Simulation summary

MnFeGa (I4mm) was studied in r²SCAN, where its ρλ along the worst axis equals 12.2 ×10⁻¹⁶ Ω m² and its transport spin polarization Pt equals 87 %. Within r²SCAN, YAu2Ga2 (I4/mmm) is found to have a ρλ along the worst axis of 13.0 ×10⁻¹⁶ Ω m². Within r²SCAN, Pd9ZnAl2 (P4/mmm) is found to have a ρλ along the worst axis of 9.79 ×10⁻¹⁶ Ω m². VCr14Mn (Cmmm) was studied in r²SCAN, where its ρλ along the worst axis equals 47.4 ×10⁻¹⁶ Ω m² and its transport spin polarization Pt equals 10 %. CaNi2P4 (I4/mmm, No. 139) was studied in r²SCAN, where its ρλ along the worst axis equals 35.0 ×10⁻¹⁶ Ω m². W2Co3Rh3 (P-6m2, No. 187) was studied in r²SCAN, where its ρλ along the worst axis equals 19.3 ×10⁻¹⁶ Ω m². SrAu2Sn2 (C2/m) was studied in r²SCAN, where its ρλ along the worst axis equals 15.5 ×10⁻¹⁶ Ω m². Mg3Au12In (P4/mmm, No. 123) was studied in r²SCAN, where its ρλ along the worst axis equals 12.4 ×10⁻¹⁶ Ω m². ordered PtGe0.25Si0.75 (Pm, No. 6) was studied in r²SCAN, where its ρλ along the worst axis equals 21.6 ×10⁻¹⁶ Ω m². LiPdAu2O4 (C2/m, No. 12) was studied in r²SCAN, where its ρλ along the worst axis equals 59.7 ×10⁻¹⁶ Ω m². MnFe3Co4 (P4/mmm, No. 123) was studied in r²SCAN, where its ρλ along the worst axis equals 15.9 ×10⁻¹⁶ Ω m² and its transport spin polarization Pt equals 93 %. Fe2MnSi (P4/mmm) was studied in r²SCAN, where its ρλ along the worst axis equals 23.5 ×10⁻¹⁶ Ω m² and its transport spin polarization Pt equals -12 %. Within r²SCAN, VCr2C (Cmcm, No. 63) is found to have a ρλ along the worst axis of 15.8 ×10⁻¹⁶ Ω m². Within r²SCAN, PuAu2Zn3 (P6/mmm) is found to have a ρλ along the worst axis of 15.4 ×10⁻¹⁶ Ω m² and a transport spin polarization Pt of -61 %.